Calculated properties

DFT-r2SCAN run on tetragonal Ag5Ga3Sr2 in #115 finished: unscreened Drude plasma energy = 4.38 eV, lowest of the three principal unscreened plasma energies = 3.18 eV, lowest-energy plasmon = 9.25 eV, −ε′/ε″ (633 nm) = 0.57, opaque-surface solar absorptance α_sol = 31 %, fraction of daylight transmitted by a 10-nm-thick film = 28 %